DFT results

Task: estimate the r2SCAN result for KZnSO<sub>4</sub>F (space group C2/c).
Answer: unit-cell volume (Z = 4) 416.4 Å³

Task: estimate the PBE result for TeSe<sub>8</sub> (space group P1).
Answer: unit-cell volume (9 atoms) 270.4 Å³ and volume per atom 30.05 Å³

Q: What does r2SCAN give for alpha-GeSe (space group Pnma)?
A: The unit-cell volume (8 atoms) is 198.6 Å³ and the volume per atom is 24.82 Å³.

Task: estimate the GFN1-xTB (tight binding) result for wurtzite GeC (space group P63mc).
Answer: unit-cell volume (Z = 2) 49.71 Å³

Task: estimate the revPBE+D3 result for B2 TiRu (space group Pm-3m).
Answer: unit-cell volume 27.78 Å³ and number of formula units Z 1

Q: What does r2SCAN give for rock-salt TbAs?
A: The unit-cell volume (8 atoms) is 198.6 Å³ and the volume per atom is 24.83 Å³.

Q: What does PET-MAD-S 1.6 (machine-learned potential) give for cubic MgZrF<sub>6</sub>?
A: The unit-cell volume is 508.8 Å³, the number of atoms in the cell is 32 and the volume per atom is 15.90 Å³.

Q: What does r2SCAN give for Rb3Se5 (space group P1)?
A: The unit-cell volume is 584.6 Å³ and the number of formula units Z is 2.

Q: What does PET-OMAD-S (machine-learned potential) give for In2Ga6As2Bi3Sb3 (space group C2)?
A: The unit-cell volume is 944.0 Å³, the number of formula units Z is 2 and the volume per atom is 29.50 Å³.

Q: What does MS-PBEl give for InAlPAs (space group I4<sub>1</sub>md)?
A: The unit-cell volume is 320.4 Å³, the number of formula units Z is 4 and the volume per atom is 20.02 Å³.

Task: estimate the r2SCAN result for CsFeSiO<sub>4</sub> (space group C2).
Answer: unit-cell volume (112 atoms) 1954 Å³

Task: estimate the PBE+D3(BJ) result for TiVS<sub>4</sub> (space group P2/m).
Answer: unit-cell volume 101.1 Å³ and number of atoms in the cell 6

Q: What does r2SCAN give for Mn<sub>2</sub>FeNi<sub>4</sub>Al (space group P4/mmm)?
A: The unit-cell volume is 96.32 Å³, the number of atoms in the cell is 8 and the volume per atom is 12.04 Å³.

Task: estimate the r2SCAN result for Cs<sub>2</sub>Rb<sub>2</sub>HgSb<sub>2</sub> (space group R-3m).
Answer: unit-cell volume (hexagonal axes) 1112 Å³, number of atoms in the cell 21 and volume per atom 52.96 Å³

Q: What does r2SCAN give for WRu<sub>3</sub>Si<sub>2</sub> (space group P4/mmm)?
A: The unit-cell volume is 78.52 Å³ and the number of atoms in the cell is 6.

Q: What does PET-OMat-S (machine-learned potential) give for wurtzite-derived BeSiN<sub>2</sub>?
A: The unit-cell volume (Z = 4) is 136.1 Å³.

Task: estimate the optPBE-vdW result for Mg4La4BiAs3O2 (space group Amm2).
Answer: unit-cell volume 611.2 Å³ and number of formula units Z 2

Task: estimate the r2SCAN+rVV10 result for Rb<sub>2</sub>Te<sub>2</sub> (space group P-62m).
Answer: unit-cell volume 559.6 Å³ and number of atoms in the cell 12

Q: What does PBEsol give for TaCl<sub>4</sub> (space group C2/m)?
A: The unit-cell volume is 535.4 Å³ and the number of atoms in the cell is 20.

Q: What does r2SCAN+rVV10 give for Zn<sub>3</sub>In<sub>8</sub>Sn<sub>3</sub>N<sub>14</sub> (space group P2<sub>1</sub>)?
A: The unit-cell volume is 813.7 Å³ and the number of formula units Z is 2.

Task: estimate the MS-B86bl result for LaCu<sub>2</sub>BiO<sub>2</sub>Te<sub>2</sub> (space group P4mm).
Answer: unit-cell volume (Z = 1) 160.2 Å³

Q: What does r2SCAN give for UPt<sub>2</sub>Ge<sub>2</sub> (space group P4/nmm)?
A: The unit-cell volume is 187.8 Å³ and the number of formula units Z is 2.

Q: What does rev-vdW-DF2 give for Ti<sub>3</sub>Mo<sub>2</sub>Cu (space group P4/mmm)?
A: The unit-cell volume is 91.94 Å³ and the number of atoms in the cell is 6.

Q: What does LDA give for Al2AsSb (space group R-3m)?
A: The unit-cell volume (hexagonal axes) is 241.2 Å³ and the number of formula units Z is 3.